Sr0.629Ba0.371O2 (I4/mmm, No. 139), chemically disordered alloy by DFT (r2SCAN) → E_mix 9.9 meV per atom, enthalpic interaction parameter 0.128 eV per shared site, ρ 5.01 g/cm^3, relative volume deviation from Vegard's law 2.5 %
amorphous Si3N4, K in an interstitial position, mean value for the sites sampled by hybrid DFT (HSE06) (remark: this method failed its lab check in oxides; a learned potential made the glass; the carrier often lies away from the defect) → (+/0) donor level above the valence band 2.70 eV, (+/0) donor level below the conduction band 1.51 eV
Pd14AuTe (Amm2) by DFT (r2SCAN) → Te-site V_zz 10.1 ×10²¹ V/m², asymmetry parameter of the electric field gradient at Te 0.14
monoclinic zirconium tritelluride (P21/m, No. 11), calculated at 300 K by r2SCAN+rVV10 (remark: metallic, and in good metals electrons carry most of the heat; the lattice part leaves out scattering by electrons, so may be too high) → electronic thermal conductivity at 300 K from the Wiedemann–Franz law (PBEsol+SOC) 18 W/mK, lattice heat conductivity 4.0 W/mK, monoisotopic lattice thermal conductivity 4.1 W/mK, lattice thermal conductivity at a grain size of 100 nm 2.8 W/mK, phonon thermal diffusivity 2.9 mm²/s, constant-volume heat capacity 1.36 MJ/(m³ K), heat-capacity-weighted anharmonic linewidth-to-frequency ratio in percent 2.0
crystalline NbScN2 on amorphous Al2O3 with 2 O/nm² between them by DFT (r2SCAN) (remark: a learned potential made the glass) → vacuum work function of the separated metal slab 4.704 eV, work of separation W_sep without relaxation 3.108 J m-2
tetragonal MoPr2C2 (P42/mnm, No. 136) by DFT (r2SCAN) → plasma energy ħω_p 2.1 eV, Fermi-surface rms of the electron group velocity 0.24 ×10⁶ m/s, logarithmic average phonon frequency ω_log 26 meV, root-mean-square phonon energy ħω_2 weighted by electron–phonon coupling 39 meV, λ⟨(ħω)²⟩ 760 meV², phonon energy at which the cumulative electron-phonon coupling λ(ω) reaches half its total 23 meV
orthorhombic CdK2BrCl3 (Immm, No. 71) by r2SCAN+rVV10 → m_e* along b 0.38 m_e, conduction-band effective mass along a 0.42 m_e, m_e* along c 1.2 m_e
Li3SrVN3 (R-3) by DFT (r2SCAN) → density-of-states mass of conduction electrons 8.4 m_e, effective density of states in the conduction band at 300 K 6.2e+20 cm^-3, energy distance from the lowest conduction band to the next 0.00 eV, effective mass of holes 25 m_e, hole density-of-states effective mass 26 m_e, effective valence band density of states (300 K) 3.4e+21 cm^-3
Gd2FeN3 (Immm), (001) surface by DFT (r2SCAN) → valence band maximum below the vacuum level 3.32 eV
ZnNiP2S6 (Cc) by r2SCAN+rVV10 → average volume per atom 19.1 Å³/atom
orthorhombic Pt2NiW (Pmmm, No. 47) by DFT (r2SCAN) → average interband ε₂ between 800 and 2500 nm 38
monoclinic In5Zn3La2 (C2, No. 5) by DFT (r2SCAN) → heat of formation -0.45 eV atom⁻¹